First-principles data

compound; space group; theory; remark; result
HgCdSeTe; Pmm2; DFT-PBE; -; "volume of the unit cell 133.6 Å³; number of atoms in the cell 4; volume per atom 33.39 Å³"
Ag₂Co₃Rh; P1; PET-OMat-S (machine-learned potential); -; "cell volume V 83.40 Å³; number of atoms in the cell 6; volume per atom 13.90 Å³"
Rb3GdCl6; Fm-3m; PBE+U; -; "cell volume V 1550 Å³; number of formula units Z 4"
Ca5AsN5; Pbcm; DFT (r2SCAN); -; "unit cell volume 671.9 Å³; number of formula units Z 4"
MgAs₂; I4₁22; DFT (r2SCAN); -; "volume of the unit cell (12 atoms) 289.6 Å³; volume per atom 24.13 Å³"
WRe₂O₉; P-3m1; DFT-PBEsol; -; "volume of the unit cell 158.7 Å³; number of formula units Z 1"
PbHgS₂; P-4m2; hybrid DFT (HSE06); -; "unit cell volume 122.5 Å³; number of formula units Z 1; volume per atom 30.63 Å³"
CoRu₃NbTi₃; P4mm; DFT (LDA); doubtful; "unit cell volume 109.7 Å³; number of formula units Z 1"
wurtzite CdTe; P6₃mc; DFT (r2SCAN); -; "conventional cell volume 141.2 Å³; number of formula units Z 2; volume per atom 35.30 Å³"
InTl₅Te₄; P4/nbm; r2SCAN+rVV10; -; volume of the unit cell (Z = 2) 785.0 Å³
AlZn₇Pt₄₈Ni₇La; F-43m; DFT (r2SCAN); -; volume of the conventional unit cell (256 atoms) 3804 Å³
LuYLa₂O₆; P3m1; DFT-PBE; -; cell volume V (Z = 1) 151.5 Å³
BiTeI; Pnma; r2SCAN+rVV10; -; unit cell volume (Z = 4) 444.7 Å³
Al₄Co₆TiTa; Pmm2; PET-OMat-S (machine-learned potential); -; "cell volume V 149.7 Å³; number of formula units Z 1"
GaZr₂Sb₃; P-4m2; DFT-PBEsol; -; "volume of the unit cell 131.2 Å³; number of formula units Z 1"
CuPt; P4mm; MEAM (force field); -; cell volume V (Z = 3) 81.09 Å³
FeCoAc₂O₆; C2/m; r2SCAN+U; -; "conventional cell volume 248.8 Å³; number of formula units Z 2"
ZrCu₃O₄; Pm-3m; DFT (r2SCAN); -; "unit cell volume 82.00 Å³; number of atoms in the cell 8"
TiAl2; P6222; TM; -; "unit cell volume 147.8 Å³; number of formula units Z 3"
PbAuAs; P3m1; SevenNet-l3i5 (machine-learned potential); -; "unit cell volume 74.31 Å³; number of atoms in the cell 3"
Sc₄Ge₂N; I4/mmm; DFT-PBEsol; -; unit-cell volume (Z = 2) 249.6 Å³
AlMg₂B₆; P6/mmm; DFT (r2SCAN); -; cell volume (Z = 2) 163.6 Å³
sulvanite-type NbCu₃S₄; -; DFT-PBE; -; "volume of the conventional unit cell 170.1 Å³; number of formula units Z 1"
MoBa₂O₄; I4/mmm; DFT (r2SCAN); -; "cell volume V 219.7 Å³; number of formula units Z 2"
Ir7Ni2; P-31m; hybrid DFT (HSE06); -; "unit-cell volume 120.1 Å³; number of atoms in the cell 9"
cubic Ca₃NAs; -; DFT-PBEsol; -; "unit cell volume 104.8 Å³; number of atoms in the cell 5; volume per atom 20.95 Å³"
Pt₃Co; Pm-3m; hybrid DFT (HSE06); -; "unit cell volume 58.49 Å³; number of formula units Z 1"
In₂AgCa₃; P4/mmm; MACE-MPA-0 (machine-learned potential); -; "unit-cell volume (Z = 1) 167.5 Å³; volume per atom 27.92 Å³"
Mg₅La₃; Im-3m; DFT (r2SCAN); -; volume of the conventional unit cell (Z = 2) 480.2 Å³
Cu₃Rh; I4/mmm; optB88-vdW; -; "unit cell volume 100.7 Å³; number of atoms in the cell 8; volume per atom 12.59 Å³"
VZr₂B₄; Immm; PET-OMAD-S (machine-learned potential); -; "volume of the conventional unit cell 151.0 Å³; number of atoms in the cell 14"
Sn₃GeO₈; P2/m; DFT (r2SCAN); -; "unit cell volume 136.4 Å³; number of formula units Z 1"